We ran r2SCAN on Au9PdMn2 [P4/mmm, No. 123] and found that its highest spin moment in any atom-centred sphere is 4.37 μB.
We ran PBEsol on infinite-layer NiLaO2 and found that its cell volume per atom is 13 Å3/atom.
We ran PBEsol on ZrRh2Bi [I4/mmm] and found that its incompressibility is 171 GPa.
When CrMn2Ni [Fm-3m] (+1.2% biaxial strain in the (001) plane) is calculated with optPBE-vdW (remark: doubtful), the lowest q = 0 optical phonon frequency ν_opt (minus sign if imaginary) is 202.5 cm⁻¹.
We ran r2SCAN on epsilon1-Cu3Ge (-0.5% uniaxial strain along [001]) (remark: without LO-TO splitting) and found that its ω_max(Γ) is 240 cm⁻¹.
We ran HSE06 on KSbF4 [Pmmn] and found that its electronic contribution to the dielectric constant is 2.31, its refractive index n is 1.52, its optical anisotropy Δn is 0.013, its normal-incidence reflectance below the band gap is 0.043 and its electronic polarizability αe is 7.68 Å³ per formula unit.
We ran LDA on PtIr [R-3m, No. 166] (on the lattice of IrRh) and found that its in-plane ρ0 × λ (⊥ c) is 4.149 10⁻¹⁶ Ω m² and its ρλ along the c-axis is 3.686 10⁻¹⁶ Ω m².
We ran HSE06 on the (100) surface of SrLaGaO4 [I4mm] (3.8 Å film) and found that its calculated min. direct gap is 4.212 eV.
We ran r²SCAN + SOC on Pt5Cr3 [Cmmm, No. 65] and found that its magnetocrystalline anisotropy K is 3.84 MJ/m³, its E_MAE is 0.93 meV per magnetic atom, its μ₀H_a is 31 T, its κ (magnetic hardness) is 6.98, its theoretical (BH)_max is 20 kJ/m³ and its spin contribution to the magnetization is 0.31 T.
When Co7Nb2 [Fmmm, No. 69] (at 600 K) is calculated with r2SCAN, the median free path of the heat carriers is 8.6 nm, the median phonon group velocity (heat-carrying modes) is 2.4 km s⁻¹ and the median phonon scattering time for heat-carrying modes is 3.7 ps.
We ran r²SCAN+rVV10 on RhOsLa4Cl2 [P2/m, No. 10] and found that its calculated Eg is 0.0 eV.
When Cu3KSe2 [C2/m, No. 12] is calculated with r2SCAN, the E above hull is 23 meV per atom, the E_coh per atom is 3.45 eV/atom and the mass density is 5.46 g/cm^3.
We ran r2SCAN on YbMgTl2 [Fm-3m] and found that its interband ε2 at 0.5 eV is 119, its interband ε2 at 0.75 eV is 121, its interband ε2 at 1 eV is 87, its interband ε2 at 1.25 eV is 39, its interband ε2 at 1.5 eV is 22 and its interband ε2 at 2 eV is 10.
When Pt4La3Ca3 [Amm2, No. 38] is calculated with r2SCAN, the mass density is 8.37 g/cm^3, the energy relative to competing phases is 33 meV per atom, the E_coh per atom is 5.07 eV/atom and the density of states at the Fermi energy is 0.73 per eV per atom.
We ran HSE06 + SOC on electrons in BaAu2SiS4 [I222] and found that its maximum power factor divided by relaxation time at room temperature with a Seebeck coefficient magnitude of at least 100 μV/K is 2.4 ×10¹⁰ W/(m K² s), its maximum power factor divided by relaxation time at 600 K with a Seebeck coefficient magnitude of at least 100 μV/K is 6.6 ×10¹⁰ W/(m K² s) and its maximum power factor divided by relaxation time at 900 K with a Seebeck coefficient magnitude of at least 100 μV/K is 15 ×10¹⁰ W/(m K² s).
We ran r²SCAN+U and HSE06 on MoVAlO6 [P42nm, No. 102] and found that its electronic contribution to the dielectric constant is 6.14, its ε_ion is 48.6, its refractive index n is 2.48, its optical anisotropy Δn is 0.090, its normal-incidence reflectance below the band gap is 0.180 and its electronic polarizability αe is 13.5 Å³ per formula unit.